r2SCAN predicts that MgNiZn in No. 74 has a volume of the unit cell (12 atoms) of 169.8 Å³.
PBEsol gives ScAlSi2 in No. 164 a volume of the unit cell (Z = 2) of 139.4 Å³ and a volume per atom of 17.42 Å³.
r2SCAN predicts that CdSb2 in No. 164 has a unit cell volume of 84.72 Å³ and a number of atoms in the cell of 3.
r²SCAN+rVV10 predicts that uranyl dichloride (UO2Cl2) in No. 62 has a volume of the unit cell (Z = 4) of 414.4 Å³.
PBEsol predicts that ZrSi in Cmcm has a cell volume V of 160.6 Å³ and a number of formula units Z of 4.
LDA gives cubic perovskite rubidium calcium trichloride a cell volume of 142.1 Å³ and a number of atoms in the cell of 5.
PBEsol+D3(BJ) predicts that LiAsSe2 in No. 166 has a conventional cell volume (hexagonal axes, Z = 3) of 227.6 Å³.
r2SCAN gives Ce4CNCl2 in P2/m a volume of the conventional unit cell (Z = 1) of 169.9 Å³.